{"compound": "K2AuI5", "space_group": "C2/m, #12", "method": "r²SCAN", "unit cell volume (16 atoms) [Å³]": 689.3}
{"compound": "PdZn3", "space_group": "P6_3/mmc, #194", "method": "OFR2", "unit cell volume (8 atoms) [Å³]": 109.3}
{"compound": "beryllium diphosphide", "space_group": "P4_12_12, #92", "method": "GGA-PBEsol", "unit cell volume (Z = 8) [Å³]": 386.7, "volume per atom [Å³]": 16.11}
{"compound": "SrBa2Zn2Ga2", "space_group": "R-3m, #166", "method": "GGA-PBEsol", "unit cell volume (hexagonal axes, 21 atoms) [Å³]": 673.0}
{"compound": "Ga4Si", "space_group": "I4/m, #87", "method": "GGA-PBEsol", "unit cell volume (Z = 2) [Å³]": 170.9}
{"compound": "PdAu2Te4", "space_group": "Imma, #74", "method": "r2SCAN+rVV10", "unit cell volume [Å³]": 760.5, "number of formula units Z": 4}
{"compound": "YInW2O8", "space_group": "P-3m1, #164", "method": "PET-MAD-S 1.6 (machine-learned potential)", "unit cell volume [Å³]": 232.0, "number of atoms in the cell": 12}
{"compound": "ZrRuCo4", "space_group": "F-43m, #216", "method": "MACE-MPA-0 (machine-learned potential)", "unit cell volume [Å³]": 311.8, "number of formula units Z": 4}